At the r2SCAN meta-GGA level, W2FeRh9 (P4/mmm) shows a mean Bader basin volume (W) of 12.9 Å³, a mean Bader basin volume (Fe) of 10.4 Å³ and a mean Bader basin volume (Rh) of 14.5 Å³.

According to r2SCAN+rVV10, Ba1 Cu1 La1 S1 Te2 (Cmcm) has a mean Bader basin volume (Ba) of 27.6 Å³, a mean Bader basin volume (La) of 21.7 Å³, a mean Bader basin volume (Cu) of 16.2 Å³, a mean Bader basin volume (Te) of 41.5 Å³ and a mean Bader basin volume (S) of 28.5 Å³.

At the r2SCAN meta-GGA level, the Ba-Sr-In compound Ba$_4$SrIn$_2$ (R$\bar{3}$m) shows a mean Bader basin volume (Ba) of 38.7 Å³, a mean Bader basin volume (Sr) of 27.9 Å³ and a mean Bader basin volume (In) of 66.8 Å³.

According to r2SCAN+rVV10, C$_{20}$H$_{18}$CdN$_8$O$_{10}$ (P$\bar{1}$) has a mean Bader basin volume (Cd) of 14.7 Å³, a mean Bader basin volume (C) of 8.2 Å³, a mean Bader basin volume (O) of 17.0 Å³, a mean Bader basin volume (N) of 19.0 Å³ and a mean Bader basin volume (H) of 4.1 Å³.

At the r2SCAN meta-GGA level, the Sc-Co-Ga compound Sc$_6$CoGa$_5$ (Cmmm) shows a mean Bader basin volume (Sc) of 11.9 Å³, a mean Bader basin volume (Co) of 21.8 Å³ and a mean Bader basin volume (Ga) of 25.1 Å³.

At the r2SCAN meta-GGA level, C2 Ga1 Si1 Ta4 (P$\bar{6}$m2) shows a mean Bader basin volume (Ta) of 13.2 Å³, a mean Bader basin volume (Ga) of 18.7 Å³, a mean Bader basin volume (Si) of 17.6 Å³ and a mean Bader basin volume (C) of 11.2 Å³.

At the r2SCAN+U level, NaPb$_2$MoF$_8$ (sodium lead molybdenum fluoride) (P2/m) shows a mean Bader basin volume (Na) of 9.4 Å³, a mean Bader basin volume (Pb) of 21.1 Å³, a mean Bader basin volume (Mo) of 13.0 Å³ and a mean Bader basin volume (F) of 15.3 Å³.

At the r2SCAN meta-GGA level, Mn$_2$FeGe$_3$ (manganese iron germanide) (Cmmm) shows a mean Bader basin volume (Mn) of 11.1 Å³, a mean Bader basin volume (Fe) of 11.6 Å³ and a mean Bader basin volume (Ge) of 18.5 Å³.

At the r2SCAN meta-GGA level, the Y-Ru-Ag compound Y$_2$RuAg (P4/mmm) shows a mean Bader basin volume (Y) of 15.8 Å³, a mean Bader basin volume (Ru) of 27.2 Å³ and a mean Bader basin volume (Ag) of 28.2 Å³.

According to r2SCAN meta-GGA, the Hf-Pd-Zn compound Hf$_2$PdZn$_6$ (P$\bar{3}$m1) has a mean Bader basin volume (Hf) of 16.0 Å³, a mean Bader basin volume (Pd) of 18.9 Å³ and a mean Bader basin volume (Zn) of 15.1 Å³.

At the r2SCAN+rVV10 level, Ga$_2$BiP (gallium bismuth phosphide) (I$\bar{4}$2d) shows a mean Bader basin volume (Ga) of 18.3 Å³, a mean Bader basin volume (Bi) of 36.6 Å³ and a mean Bader basin volume (P) of 26.8 Å³.

At the r2SCAN meta-GGA level, La$_2$Cu$_3$Si$_3$ (lanthanum copper silicide) (Amm2) shows a mean Bader basin volume (La) of 21.4 Å³, a mean Bader basin volume (Cu) of 15.7 Å³ and a mean Bader basin volume (Si) of 19.9 Å³.

At the r2SCAN meta-GGA level, the Sc-Ti-Mn compound ScTi$_2$Mn$_9$ (R$\bar{3}$m) shows a mean Bader basin volume (Sc) of 12.1 Å³, a mean Bader basin volume (Ti) of 12.1 Å³ and a mean Bader basin volume (Mn) of 16.0 Å³.

At the r2SCAN meta-GGA level, F1 H5 K2 Si1 (I4mm) shows a mean Bader basin volume (K) of 19.8 Å³, a mean Bader basin volume (Si) of 4.0 Å³, a mean Bader basin volume (H) of 12.1 Å³ and a mean Bader basin volume (F) of 15.4 Å³.

According to r2SCAN meta-GGA, YAgSn (P63mc) has a mean Bader basin volume (Y) of 16.9 Å³, a mean Bader basin volume (Ag) of 24.2 Å³ and a mean Bader basin volume (Sn) of 30.2 Å³.

At the r2SCAN meta-GGA level, orthorhombic CuCaBaSi3 (Fmmm) shows a mean Bader basin volume (Ba) of 25.8 Å³, a mean Bader basin volume (Ca) of 15.3 Å³, a mean Bader basin volume (Cu) of 19.8 Å³ and a mean Bader basin volume (Si) of 25.6 Å³.

At the r2SCAN meta-GGA level, LiY2MnS5 (Cmc21) shows a mean Bader basin volume (Li) of 3.6 Å³, a mean Bader basin volume (Y) of 14.5 Å³, a mean Bader basin volume (Mn) of 10.8 Å³ and a mean Bader basin volume (S) of 26.3 Å³.

According to r2SCAN meta-GGA, Ac3MgAlS7 (P63) has a mean Bader basin volume (Mg) of 5.5 Å³, a mean Bader basin volume (Al) of 5.0 Å³, a mean Bader basin volume (Ac) of 24.4 Å³ and a mean Bader basin volume (S) of 30.8 Å³.

According to r2SCAN+U+rVV10, Ce$_2$NiF$_{10}$·8H$_2$O (P2$_1$/c) has a mean Bader basin volume (Ce) of 13.8 Å³, a mean Bader basin volume (Ni) of 8.9 Å³, a mean Bader basin volume (O) of 16.4 Å³, a mean Bader basin volume (H) of 1.7 Å³ and a mean Bader basin volume (F) of 13.1 Å³.

According to r2SCAN+U, Ti5TaO12 (C2/m) has a mean Bader basin volume (Ti) of 7.0 Å³, a mean Bader basin volume (Ta) of 8.9 Å³ and a mean Bader basin volume (O) of 12.4 Å³.

According to r2SCAN+rVV10, C$_{18}$H$_{28}$N$_2$Si$_2$ (P$\bar{1}$) has a mean Bader basin volume (N) of 15.7 Å³, a mean Bader basin volume (H) of 7.0 Å³, a mean Bader basin volume (Si) of 4.6 Å³ and a mean Bader basin volume (C) of 11.6 Å³.

According to r2SCAN meta-GGA, the Pd-Pt-Sn compound Pd$_6$Pt$_2$Sn (C2/m) has a mean Bader basin volume (Pd) of 15.1 Å³, a mean Bader basin volume (Pt) of 17.2 Å³ and a mean Bader basin volume (Sn) of 14.2 Å³.

According to r2SCAN+U+rVV10, K$_3$Ag$_2$NiBr$_9$ (potassium silver nickel bromide) (P2$_1$/m) has a mean Bader basin volume (K) of 23.0 Å³, a mean Bader basin volume (Ag) of 17.1 Å³, a mean Bader basin volume (Ni) of 11.0 Å³ and a mean Bader basin volume (Br) of 34.7 Å³.

According to r2SCAN meta-GGA, the La-Sn compound La$_3$Sn$_7$ (Cmmm) has a mean Bader basin volume (La) of 23.7 Å³ and a mean Bader basin volume (Sn) of 31.1 Å³.